Computed values

| formula | space group | theory | result |
|---|---|---|---|
| TmS2 | P21/c | r²SCAN | volume of the unit cell (12 atoms) 232.3 Å³ |
| AlCoNiRh2Ti3 | Amm2 | GGA-PBEsol | volume of the unit cell 215.4 Å³; number of atoms in the cell 16; volume per atom 13.46 Å³ |
| Mo3Nb | Immm | r²SCAN | volume of the unit cell (Z = 2) 129.5 Å³ |
| Bi17Sc6SbO36 | P1 | HSEsol | volume of the unit cell 940.2 Å³; number of atoms in the cell 60 |
| C6TaZr5 | C2/m | r²SCAN | volume of the unit cell 304.3 Å³; number of formula units Z 2; volume per atom 12.68 Å³ |
| GeBi2Sb2S7 | P3m1 | r2SCAN+rVV10 | volume of the unit cell 291.0 Å³; number of formula units Z 1 |
| Pb2GeSn | P-4m2 | r2SCAN+rVV10 | volume of the unit cell 139.6 Å³; number of formula units Z 1 |
| HgIn4MgS8 | F-43m | GGA-PBEsol | volume of the unit cell 1266 Å³; number of formula units Z 4 |
| Nb2MoO6(SeO3)(SeO4) | C2 | HSE06+D3 | volume of the unit cell 1008 Å³; number of formula units Z 4 |
| Mg3AsCl3 | Pm-3m | r2SCAN+rVV10 | volume of the unit cell (7 atoms) 145.7 Å³ |
| C4H6N2S2Si | Pmmn | r2SCAN+D3(BJ) | volume of the unit cell (30 atoms) 391.2 Å³ |
| PbCl2-type barium difluoride | - | PET-OMAD-S (machine-learned potential) | volume of the unit cell (12 atoms) 211.0 Å³ |
| Ga4InP4Sb | R3m | r²SCAN | volume of the unit cell (hexagonal axes) 688.6 Å³; number of atoms in the cell 30 |
| wolfram | Ibam | r²SCAN | volume of the unit cell 195.5 Å³; number of atoms in the cell 12 |
| Cd2CuF9Rb3 | C2/m | r²SCAN | volume of the unit cell (30 atoms) 477.6 Å³ |
| Cu3SrZn2 | P6/mmm | r²SCAN | volume of the unit cell 99.86 Å³; number of atoms in the cell 6 |